Calculated properties

According to r2SCAN, O(As)–V(Al) in cubic aluminum arsenide has a ΔE relative to the closest pair (lowest found, q = -2, d = 4.71 Å) of 1.57 eV.

At the r2SCAN+U level, TlLa₂FeO₆ (P2₁/c) shows an EFG tensor eigenvalue V_zz for Tl of 4.33 ×10²¹ V/m² and an electric field gradient asymmetry η at the thallium nucleus of 0.88.

At the r2SCAN level, Hf₂Mn₃Ni (R3̄m) shows a bulk modulus of 113 GPa.

According to HSE06, SrMg₅Si₃ (Cmcm) has a calculated energy gap of 0.00 eV.

At the r2SCAN + spin-orbit coupling level, C₁₂H₃₆I₄O₆S₆Zn (R3̄) shows an energy separation of the spin-split valence bands of 0.00 meV, a valence-band spin-splitting constant of 0.00 eV Å, a spin splitting Δ_CB of 0.00 meV and a spin-splitting parameter α of the conduction band of 0.00 eV Å.

According to r2SCAN, Zn₅Ga₂Al₁₂ (Immm) has a 3d-projected electron count per Zn site in the occupied bands of 9.9, a Zn 3d-band center vs. E_F (occupied states) of -7.98 eV, a 4s-projected electron count per Ga site in the occupied bands of 1.2, a Ga 4s-band center vs. E_F (occupied states) of -6.10 eV, a 4p-projected electron count per Ga site in the occupied bands of 2.2 and a Ga 4p-band center vs. E_F (occupied states) of -4.03 eV.

According to HSE06, Lu₂Al₃P₃S₃ (Pmm2) has a calculated direct gap E_g,dir of 2.617 eV.

According to r2SCAN, Hg substituting for In (site 2 of 4) in In4AlP2As3 (Cm) (1 in 12) (remark: doubtful: the moment doesn't fit the electron count, so bands are partly filled on this k-mesh) has a net spin magnetization integrated over the cell of 0.545 μB and a largest single-site spin moment (m_max) of 0.051 μB.

At the r2SCAN+rVV10 level, P6₃/mmc Cr₂AlC(0001) on P4̄m2 InGaP₂(100) [zincblende (110)] shows a d_min (film–substrate) of 2.21 Å and an interface dipole of 0.02 eV.

According to PBEsol, TaRhNi₄ (F4̄3m) (under biaxial strain of -0.75% in the (001) plane) (remark: without LO-TO splitting) has a highest phonon wavenumber at q = 0 (without LO–TO splitting) of 448 cm⁻¹.

At the HSE06+BSE level, CH₃N₃O₂Se (P1̄) (in the CH₃N₃O₂S lattice) shows a lowest direct exciton binding energy of 3.134 eV and an optical gap (lowest bright exciton) of 3.054 eV.

At the r2SCAN+U level, Bi₂NiGeO₆ (R3) shows an electron DOS mass m_de of 0.89 mₑ, an effective density of states at the conduction band edge at 300 K of 2.1e+19 cm⁻³, a gap to the next-higher conduction band in the same spin channel of 0.20 eV, a hole eff. mass of 3.7 mₑ, a DOS effective mass m*_DOS (holes) of 8.8 mₑ and a 300 K effective density of valence-band states N_V of 6.5e+20 cm⁻³.

At the r2SCAN+rVV10 level, the YNbSn (100) surface (P4/nmm) (thickness t = 6.2 Å) shows a workfunction of 3.80 eV.

According to r2SCAN, Ca2LaZn4 (Immm) has a width of the hyperbolic region of 0.00 eV and a mean imaginary dielectric constant ε₂ due to interband transitions at wavelengths of 800 to 2500 nm of 42.

According to r2SCAN, YFe₄B₄ (P4₂/n) has a heat of formation of -0.35 eV per atom.

According to PET-OMat-S (machine-learned potential), Fe₆Co₂MnNi (P4mm) (P4mm-type order, 0% pairs of dissimilar atoms) has a cell volume per atom of 11.4 Å³ per atom.

At the r2SCAN level, AgSeO₄ (C2/c) shows a maximum on-site magnetic moment of 0.49 μB, a J_s of 0.13 T and an energy change from FM to the most stable non-FM ordering of 4 meV per magnetic atom.

According to r2SCAN, SrPdGa₂Ge (Imm2) has a PDOS(E_F) of strontium 4d orbitals per eV per atom of Sr of 0.28, a PDOS(E_F) of palladium 4d orbitals per eV per atom of Pd of 0.23, a PDOS(E_F) of gallium 4s orbitals per eV per atom of Ga of 0.035, a PDOS(E_F) of gallium 4p orbitals per eV per atom of Ga of 0.23, a PDOS(E_F) of germanium 4s orbitals per eV per atom of Ge of 0.030 and a PDOS(E_F) of germanium 4p orbitals per eV per atom of Ge of 0.29.

According to r2SCAN, Bi₃Ni₁₈AsS₁₆ (I4/mmm) has a Bader volume averaged over Bi sites of 21.9 Å3, a Bader volume averaged over Ni sites of 10.9 Å3, a Bader volume averaged over As sites of 17.0 Å3 and a Bader volume averaged over S sites of 17.7 Å3.

According to r2SCAN, CaPd₂Ga₂ (I4/mmm) has an ε″ (interband, 0.5 eV) of 89, an ε″ (interband, 0.75 eV) of 51, an ε″ (interband, 1 eV) of 35, an ε″ (interband, 1.25 eV) of 23, an ε″ (interband, 1.5 eV) of 20 and an ε″ (interband, 2 eV) of 11.

According to r2SCAN, Nd₃CoGaS₇ (P6₃) has an unsigned quadrupole coupling constant (QCC) of Ga of 1.31 MHz and a highest-frequency Ga NQR line of 0.659 MHz.

At the HSEsol level, the (101) surface of Sc3Ru2Pt (P4/mmm) (12.2 Å film) shows a density of states within about 0.2 eV of the Fermi energy of 0.341 states/eV per atom.

At the r2SCAN+rVV10 level, CsThBS₄ (P2₁/m) shows a m_h* along b of 0.42 mₑ and an effective hole mass parallel to a of 3.8 mₑ.

At the HSE06 level, Mn2FeS4 (Imma) shows a calculated energy gap of 0.00 eV.